Simulation summary

r²SCAN run on Sr₂LaNbN₄ [Pmn2₁] finished: refractive index for light polarized along the a axis = 2.416, refractive index for light polarized along the b axis = 2.266, n (E ∥ c) = 2.375
r²SCAN run on Y₂Pt₄Ga₃Ge [P4̄m2] finished: reflectance at 450 nm = 43 %, reflectance at 550 nm = 57 %, reflectance at 633 nm = 59 %, reflectance at 650 nm = 59 %
r²SCAN run on Ba₂AgAu₃Ga₄ [P4̄m2] finished: Ag–Ga nearest-neighbor distance = 2.66 angstrom, Au–Ga nearest-neighbor distance = 2.66 angstrom, Ba–Ga nearest-neighbor distance = 3.49 angstrom
GGA-PBEsol run on RbMgRhCl₆ [P312] finished: wavenumber of the lowest-lying optical phonon at the Brillouin zone centre (negative if imaginary) = 55.94 cm⁻¹, mean electronic dielectric constant ε∞ = 3.167, long-wavelength index of refraction (isotropic average) = 1.780, birefringence n∥ − n⊥ relative to the optic axis = -0.205
r2SCAN+rVV10 run on Li₃OsBr₈ [C222] finished: CBM effective mass = 2.80 m₀
r²SCAN run on Cu₂MnAl Heusler alloy [Fm3̄m] finished: percentage of the positive CTE contribution offset by negative-Grüneisen modes at 300 K (r2SCAN) = 0.00 %, r2SCAN full-QHA average linear CTE at 300 K = 15.6 ×10⁻⁶ K⁻¹
r²SCAN run on BiGaRuO₆ [P4₂nm], T/K = 300 finished: median mean free path Λ of thermal energy carriers = 48 nm, κ-weighted median phonon speed = 3.0 km/s, median lifetime of heat-carrying phonons = 15 ps
r2SCAN+rVV10 run on Mg₂CdBeS₄ [Pmn2₁] finished: magnetic moment = 0.0 μB/atom
r2SCAN+U run on Ca₈ZnCo₃Si₈O₂₈ [P4̄] finished: CBM effective mass = 0.50 m₀
r2SCAN shifted to the HSE06 gap run on KBeP [Pnma] finished: energy at which direct absorption first reaches 1 per micrometre = 3.16 eV, computed E_onset − Eg = 0.37 eV, energy at which direct absorption first reaches 10 per micrometre = 3.20 eV, coefficient of direct absorption for 589 nm light = 0.00 per μm, ideal solar cell efficiency for a 0.5 μm thick absorber with direct absorption only = 3.4 %
r2SCAN+rVV10 run on Al₂O₃–MgO–HfO₂ glass (53.8 mol% Al₂O₃, 36.9 mol% MgO, 9.2 mol% HfO₂) (remark: a learned potential made the glass) finished: density = 3.63 g cm⁻³
r²SCAN run on Y₃Cu₂Ge₄ [C2/m] finished: E_f = -0.8 eV per atom
r²SCAN run on Sc₂HfPt₃ [Immm] finished: cell volume per atom = 19 A^3/atom
r2SCAN+rVV10 run on C₂₈H₂₄CoN₄O₁₀ [P1̄] finished: B/G = 2.22, speed of longitudinal sound waves = 4.46 km/s, transverse elastic wave velocity vt = 2.37 km/s, Debye sound velocity vD = 2.64 km/s, TD = 376 K, minimum lattice contribution to the thermal conductivity = 1.2 W/(m K)
r²SCAN run on Ag₂SiSeTe₂ [Cmc2₁], +0.8% (100) biaxial strain finished: maximum first-shell Si–neighbour separation r_max = 2.476 angstrom, lattice strain Δd/d0 of the (100) planes = -0.951 %
r2SCAN+rVV10 run on Rb₂CuCl₃F [Amm2] finished: energy above hull (E_hull) = 50 meV/atom, cohesive energy per atom = 3.39 eV per atom, density = 3.11 g cm⁻³